| formula | symmetry | case | theory | surface energy σ [J m-2] |
|---|---|---|---|---|
| ScIr3B2 | P6/mmm, hexagonal | (21-31) surface plane | DFT-r2SCAN | 2.0 |